Calculated properties

Hf₃C₂Sb₂ (0001) surface [No. 166]; r2SCAN; work function Φ 4.7 eV
SnAgY [No. 186]; r2SCAN; real permittivity ε′ at 633 nm 11; imaginary part of the relative permittivity at 633 nm 35
AlInS₃ [No. 36]; LDA; lowest zone-centre optic mode frequency (negative when imaginary) 43.37 cm-1
InAu₂Ca₈ [No. 12]; r2SCAN; dNN(Ca–Au) 3.03 Å; dNN(Ca–In) 3.33 Å
GaMo₃Si₅ [No. 42]; r2SCAN; magnetization M 0.0 μB per atom
RhAsP [No. 14]; HSE06; theoretical smallest valence-to-conduction band separation at the same k-point 0.68 eV; theoretical Eg (with SOC) 0.54 eV
CuLuO₂ [No. 166], biaxially strained by +2% in the (10-10) plane; PBEsol; theoretical lowest direct bandgap 2.678 eV
Li2GeSe3 [Cc]; r²SCAN+rVV10; shear modulus G 13 GPa; Young's modulus of elasticity 34 GPa
NpLi₂Cs₃Br₉ [No. 164], recoil-free γ-ray resonance absorption by neptunium-237; r2SCAN; Np isomer shift relative to NpAl₂ -2 mm/s
CaP₇ [No. 14]; r2SCAN; electron density-of-states effective mass 1.1 m0; NC (300 K) 2.9e+19 cm⁻³; energy separation to the next conduction band 0.13 eV; effective mass (holes) 1.2 m0; hole density-of-states effective mass 1.9 m0; hole effective density of states (Nv) at 300 K 6.8e+19 cm⁻³
Al₃Pt₂Sc₂Ge [No. 8]; r2SCAN; bare intraband plasma frequency ħω_p 3.49 eV; lowest principal unscreened plasma frequency 2.37 eV; lowest plasmon energy ħω_pl 16.66 eV; fraction of incident sunlight absorbed by an opaque specimen 46 %; daylight transmittance of a 10 nm film 23 %; width of the energy range where the principal components of Re ε differ in sign 0.00 eV
InPd₅Mg₄ [No. 123]; r2SCAN (remark: metallic, and in good metals electrons carry most of the heat); ratio of bulk to shear moduli (K/G) 4.66; longitudinal elastic wave velocity (vl) 4.25 km/s; transverse wave speed cT 1.74 km/s; mean sound velocity vm 1.97 km/s; θ_Debye 232 K; lower limit of lattice thermal conductivity 0.68 W m-1 K-1
C₉H₁₃N₃OSSn [No. 4]; r²SCAN+rVV10; principal component of the electric field gradient at the tin site 48.0 ×10²¹ V/m²; EFG asymmetry parameter η at the Sn site 0.04; principal component of the electric field gradient at the oxygen site 19.7 ×10²¹ V/m²; EFG asymmetry parameter η at the O site 0.33; magnitude of CQ(O) 12.2 MHz; maximum oxygen nuclear quadrupole resonance (NQR) frequency 3.59 MHz
Sc8SnS4 [I4/m], 119Sn Mössbauer spectrum; r2SCAN; isomeric shift of Sn referred to CaSnO₃ or SnO₂ 1.92 mm/s; quadrupole splitting ΔEQ of Sn -0.53 mm/s; principal component of the electric field gradient at the tin site 6.39 ×10²¹ V/m²; EFG asymmetry parameter η at the Sn site 0.00
ML MoSSe (S side down)/Cd (10-10); r²SCAN+rVV10; E_vac(with sheet) − E_vac(without sheet) -0.218 eV
ordered Hf₀.₅Zr₀.₅O₂ [No. 65], under an applied pressure of 3 GPa; PET-OMAD-S (machine-learned potential); mean atomic volume 12 A^3/atom
Sc₂GeS [No. 166]; r2SCAN (remark: another defect is cheaper); minimum swap energy ΔE_swap over pairs of unlike atoms 6.81 eV
ScYO₂Se [No. 11], antisite selenium on the oxygen sublattice (Se_O), 2e Wyckoff site, (x, y, z) = (0.97, 0.25, 0.1); HSE06; transition level (2+/0) above Ev 1.43 eV; transition level (2+/0) below Ec 1.82 eV
MgCd2As2 [I41/acd]; r²SCAN+rVV10; mass density 5.36 g/cm3; signed distance to the hull of all other phases (positive above) 3 meV per atom; cohesive energy per atom 2.48 eV/atom
BaS₂F₁₀ [No. 15]; r²SCAN+rVV10; magnitude of CQ(S) 26.1 MHz; maximum sulfur nuclear quadrupole resonance (NQR) frequency 13.1 MHz
I41/amd YSi2(101) on Pnma NiSi(111), fit 4; r²SCAN+rVV10; ideal work of separation 2.62 J m-2; minimum interfacial distance 2.26 Å; contact potential difference V_CPD -0.949 eV
calcium hexaborate (CaB₆O₁₀) [No. 14]; r2SCAN; dimensionless Fröhlich coupling strength for electrons 2.45; binding energy of the electron polaron 203 meV; electron polaron effective mass 1.1 m0; valence-band Fröhlich constant 11.4; effective LO phonon energy ħω_LO 80 meV
Cu₂LaF₆ (110) surface [No. 12], 7.4 Å thick layer; r2SCAN; surface energy 0.3 J m-2
Co₄Hf₄Ge₇ [No. 139]; r2SCAN; Fermi-level density of states g(EF) in the presence of SOC 0.46 per eV per atom
PbAlTi₆ [No. 187]; r2SCAN; mass density 6.162 g/cm3; mean nearest-neighbour (NN) spacing 2.893 Å; a-axis lattice constant 5.857 Å; lattice parameter c 4.729 Å; ⟨d⟩ from the Pb site to its 12 NNs 2.925 Å
Ga₁₇Zn₁₁Cu [No. 8]; r2SCAN; heat of formation 0.1 eV/atom
GaFeMo [No. 189], titanium-on-molybdenum substitution (Ti_Mo), sublattice concentration 1/9; r2SCAN (remark: doubtful: the average over energy may be far from the value at the Fermi level itself, and can even change the other way); density of electronic states g(E) within roughly 0.4 eV on either side of the Fermi level 0.464 states/eV per atom
Ga₂Au₂Pt₃ [No. 166]; PBEsol; bulk modulus K 171 GPa
Zr₅CaBa₄O₁₅ [No. 83]; r²SCAN shifted to the HSE06 gap; photon energy at which the direct absorption coefficient reaches 1 μm⁻¹ 5.08 eV; theoretical offset of the absorption onset above the band gap 0.36 eV; photon energy at which the direct absorption coefficient reaches 10 μm⁻¹ 5.63 eV; direct optical absorption coefficient α at λ = 589 nm 0.00 per μm; ideal solar cell efficiency for a 0.5 μm thick absorber with direct absorption only 0.0 %
Ti2O(PO4)2 [P-1], interstitial H; HSE06; donor level (1+/0) above Ev 3.76 eV; donor level (1+/0) below Ec 1.04 eV; acceptor level (0/1−) above Ev 4.78 eV; acceptor level (0/1−) below Ec 0.01 eV
SnMgTm [No. 139]; r2SCAN; Fermi-level density of states g(EF) in the presence of SOC 0.30 per eV per atom
AlMoO₄ [No. 65]; r2SCAN; lowest zone-centre optic mode frequency (negative when imaginary) 154.2 cm-1